1. Li2U3O7(PO4)2 (I41/amd), (103) surface, ending in O over Li, UO3 (out of U2O5), O, P, O, UO2 (out of U2O5), O, OP and UO4, from the bulk band edges: r²SCAN surface ionization energy 6.18 eV
2. Br6CeCs2In (No. 59): r2SCAN+U mean Bader charge (Cs) 0.89 e, mean Bader charge (Ce) 1.96 e, mean Bader charge (In) 0.76 e, mean Bader charge (Br) -0.75 e
3. CaZrV2O8 (I-4m2): r²SCAN depth of the self-trapped electron's level 0.95 eV, electron self-trapping energy 0.11 eV
4. SrSeO3 (Pnma), holes: HSE06 + SOC Seebeck coefficient at 600 K (doping 1e+18 per cm³) 782 μV/K, Seebeck coefficient at 600 K (doping 1e+19 per cm³) 584 μV/K, Seebeck coefficient at 600 K (doping 1e+20 per cm³) 386 μV/K, Seebeck coefficient at 600 K (doping 1e+21 per cm³) 189 μV/K
5. CuLaSe2 (No. 14), 300 K: r2SCAN+rVV10 frequency below which heat is carried (50%) 39 cm-1, frequency below which heat is carried (90%) 122 cm-1
6. Al2BaP2 (No. 14): r²SCAN hole mass (at 2° from the normal to the ab plane) 0.61 m_e, hole mass (along b) 1.3 m_e, hole mass (at 2° from a) 2.3 m_e
7. CdO6Sn2Zn (No. 146): r²SCAN formation energy -1.70 eV/atom
8. Li3AmTe3 (R-3): r2SCAN+rVV10 calculated band gap with spin-orbit coupling 0.00 eV
9. Bi2InTi5 (No. 140): r²SCAN wavelength (dip in reflectance) 490 nm, reflectance (dip in reflectance) 41 %
10. CFePtY2 (No. 123): r²SCAN formation energy -0.66 eV/atom
11. InGa6Sb5As2 (R3m): HSE06 (remark: doubtful: it includes the strain energy of another functional's geometry) formation energy -0.28 eV/atom
12. CoPt2Ni9 (P-3m1): HSE06 net magnetic moment 0.91 μB/atom
13. FeLa4S10Sb2 (No. 57): LDA spin moment of Fe 2.71 μB
14. LuNaPo2 (No. 166): HSE06 calculated band gap 1.64 eV
15. NaCuZrTe3 (Pnma): r2SCAN+rVV10 elastic constant (C44) 17.4 GPa, elastic constant (C55) 6.0 GPa, elastic constant (C66) 15.0 GPa
16. I-42d ZnSnAs2 (101)/Imma Zn2SnO4 (001) [spinel (100)] interface: r2SCAN+rVV10 shortest distance across 1.91 Å
17. InIr2Nb2Sb (No. 122), n-type carriers: HSE06 + SOC Seebeck coefficient at 900 K (doping 1e+18 per cm³) -575 μV/K, Seebeck coefficient at 900 K (doping 1e+19 per cm³) -409 μV/K, Seebeck coefficient at 900 K (doping 1e+20 per cm³) -220 μV/K, Seebeck coefficient at 900 K (doping 1e+21 per cm³) -76 μV/K
18. MnS (manganous sulfide) (No. 38): HSE06 calculated least direct gap 2.49 eV
19. ZrTa3Si2 (Fmm2): r²SCAN density of states within about 0.2 eV of the Fermi level 0.554 states/eV per atom
20. zinc blende GeSi (No. 216), vacancy-F pair (V_Ge–F_i), modeled as an ordered alloy: HSE06 (remark: v_Ge–F_i(+1) can rearrange into a lower defect; v_Ge–F_i can rearrange into a lower defect; v_Ge(0) can rearrange into a lower defect; F_i(+1) can rearrange into a lower defect; F_i can rearrange into a lower defect) binding energy (positive if they attract) (v_Ge(0) + F_i(+1) → v_Ge–F_i(+1)) 2.28 eV
21. Br6InKZr (No. 163): r2SCAN+rVV10 volume 35.7 Å³/atom
22. AgAlSe4Zn2 (No. 121), N substitutional on Se (N_Se): r2SCAN with HSE06 band edges (remark: further charges may be stable) transition level above valence band (0/-1) 0.37 eV, transition level below conduction band (0/-1) 1.84 eV
23. BGaN2 (No. 187), at 2 GPa: DSH calculated band gap 3.38 eV
24. BaV2O6 (barium metavanadate) (No. 21): r²SCAN net magnetic moment 0.00 μB/atom